Computed values

Calculations on neutral Mo_Ni in cubic MoPtNi₄ (F-43m, #216) (24-atom supercell, elemental reference states) with MACE-MPA-0 (machine-learned potential) yield a formation energy of 0.8 eV.
Calculations on neutral V_O (next to 2 Cu and 1 Hf) in orthorhombic CuInHfO₄ (Pmc2₁, #26) (28-atom supercell, elemental reference states) with MACE-MPA-0 (machine-learned potential) yield a formation energy of 3.4 eV.
Calculations on neutral V_O in orthorhombic Sr₃InO (Pmma, #51) (30-atom supercell, elemental reference states) with DFT-HSE06 (remark: doubtful: it includes the strain energy of another functional's geometry) yield a formation energy of 5.3 eV.
With DFT-r2SCAN, we obtain for neutral V_N in rhombohedral Y₂NS (R-3m, #166) (nitrogen chemical potential at its upper limit) a formation energy of 4.4 eV.